Calculated properties

crystal  symmetry  method  r2SCAN-calculated gap in the absence of spin-orbit effects [eV]
SrBaSiO4  P212121  DFT-r2SCAN  5.72
Zn2Rb2Si8O19  C2  DFT-r2SCAN  4.95
MgCsSb  P4/nmm  DFT-r2SCAN  1.16
TlK3Cs2Br6  C2/m  DFT-r2SCAN  4.29
N2H9AsO4  P21/c  DFT-r2SCAN  4.85
NbClF8  Pcca  DFT-r2SCAN  3.98
La3Ge6N11  P4bm  DFT-r2SCAN  3.44
Tl2BaCeSe4  P2/m  DFT-r2SCAN  0.22